Simulation summary

We ran r2SCAN+U and HSE06 on BaFeSn₂F₈ [P-1] and found that its wavenumber of the most intense infrared band is 325 cm^-1, its band strength A of the most intense IR absorption is 514 km/mol, its total intensity of the IR-active modes is 3872 km/mol and its largest ωLO among the polar modes is 529 cm^-1. We ran r2SCAN on Na₂ZnAlF₇ weberite and found that its wavenumber of the most intense infrared band is 615 cm^-1, its band strength A of the most intense IR absorption is 472 km/mol, its total intensity of the IR-active modes is 2642 km/mol and its largest ωLO among the polar modes is 711 cm^-1. We ran r2SCAN+U and HSE06 on SrCo2V2O8 [I41cd] and found that its wavenumber of the most intense infrared band is 764 cm^-1, its band strength A of the most intense IR absorption is 4395 km/mol, its total intensity of the IR-active modes is 10220 km/mol and its largest ωLO among the polar modes is 919 cm^-1. We ran r2SCAN+U and PBEsol+U on Ba₅Mo₂O₁₀ [Cc] and found that its wavenumber of the most intense infrared band is 521 cm^-1, its band strength A of the most intense IR absorption is 1303 km/mol, its total intensity of the IR-active modes is 15715 km/mol and its largest ωLO among the polar modes is 777 cm^-1. When Ba₂Zr₃O₈ [C2/m] is calculated with r2SCAN, the wavenumber of the most intense infrared band is 282 cm^-1, the band strength A of the most intense IR absorption is 2849 km/mol, the total intensity of the IR-active modes is 12807 km/mol and the largest ωLO among the polar modes is 649 cm^-1. When AgCuHgSiS₄ [I-4] is calculated with r2SCAN, the wavenumber of the most intense infrared band is 469 cm^-1, the band strength A of the most intense IR absorption is 1626 km/mol, the total intensity of the IR-active modes is 2783 km/mol and the largest ωLO among the polar modes is 511 cm^-1. We ran r2SCAN on NbP2S8 [P-4n2] and found that its wavenumber of the most intense infrared band is 458 cm^-1, its band strength A of the most intense IR absorption is 781 km/mol, its total intensity of the IR-active modes is 3123 km/mol and its largest ωLO among the polar modes is 655 cm^-1. When strontium metaniobate (SrNb₂O₆) [C2/m] is calculated with r2SCAN, the wavenumber of the most intense infrared band is 686 cm^-1, the band strength A of the most intense IR absorption is 2605 km/mol, the total intensity of the IR-active modes is 10207 km/mol and the largest ωLO among the polar modes is 893 cm^-1. We ran r2SCAN on aluminum monoxycarbide (Al₂CO) [R-3m] and found that its wavenumber of the most intense infrared band is 717 cm^-1, its band strength A of the most intense IR absorption is 2599 km/mol, its total intensity of the IR-active modes is 5227 km/mol and its largest ωLO among the polar modes is 931 cm^-1. When Ba₂AlGeP [P2₁/m] is calculated with r2SCAN+rVV10 and r2SCAN, the wavenumber of the most intense infrared band is 268 cm^-1, the band strength A of the most intense IR absorption is 1122 km/mol, the total intensity of the IR-active modes is 2849 km/mol and the largest ωLO among the polar modes is 463 cm^-1. When Gd2NCl3 [Pbcn] is calculated with r2SCAN and HSE06, the wavenumber of the most intense infrared band is 400 cm^-1, the band strength A of the most intense IR absorption is 1532 km/mol, the total intensity of the IR-active modes is 3599 km/mol and the largest ωLO among the polar modes is 579 cm^-1. When Nb₂P₄O₁₅ [P2₁] is calculated with r2SCAN, the wavenumber of the most intense infrared band is 1073 cm^-1, the band strength A of the most intense IR absorption is 3702 km/mol, the total intensity of the IR-active modes is 23450 km/mol and the largest ωLO among the polar modes is 1317 cm^-1. We ran r2SCAN on Mg3Al14O24 [Cm] and found that its wavenumber of the most intense infrared band is 443 cm^-1, its band strength A of the most intense IR absorption is 2427 km/mol, its total intensity of the IR-active modes is 30215 km/mol and its largest ωLO among the polar modes is 920 cm^-1. We ran r2SCAN+U+rVV10 and HSE06 on Al₂TiBr₈ [C2/c] and found that its wavenumber of the most intense infrared band is 381 cm^-1, its band strength A of the most intense IR absorption is 527 km/mol, its total intensity of the IR-active modes is 1724 km/mol and its largest ωLO among the polar modes is 459 cm^-1. When GaMoO₄ [I4₁md] is calculated with r2SCAN+U and HSE06, the wavenumber of the most intense infrared band is 566 cm^-1, the band strength A of the most intense IR absorption is 1840 km/mol, the total intensity of the IR-active modes is 7777 km/mol and the largest ωLO among the polar modes is 811 cm^-1. We ran r2SCAN+U and HSE06 on delafossite cuprous chromite and found that its wavenumber of the most intense infrared band is 505 cm^-1, its band strength A of the most intense IR absorption is 1612 km/mol, its total intensity of the IR-active modes is 2108 km/mol and its largest ωLO among the polar modes is 771 cm^-1. We ran r2SCAN on Ba₃SrO₄ [Cmmm] and found that its wavenumber of the most intense infrared band is 91 cm^-1, its band strength A of the most intense IR absorption is 1125 km/mol, its total intensity of the IR-active modes is 5782 km/mol and its largest ωLO among the polar modes is 423 cm^-1. We ran PBEsol+U on Ca2PtRhO6 [C2/m] and found that its wavenumber of the most intense infrared band is 507 cm^-1, its band strength A of the most intense IR absorption is 1985 km/mol, its total intensity of the IR-active modes is 7827 km/mol and its largest ωLO among the polar modes is 683 cm^-1.